We ran LDA on MgO (space group P42/mnm) and found that its unit cell volume is 96.18 Å³ and its number of atoms in the cell is 8.